EAM (force field) gives Ni2 Pt1 Ti1 [Cmcm, no. 63] a cell volume of 211.2 Å³ and a number of formula units Z of 4.